First-principles data

BiNi3O6 [Pc] by r²SCAN+U+rVV10 -> cell volume V 206.4 Å³, number of formula units Z 2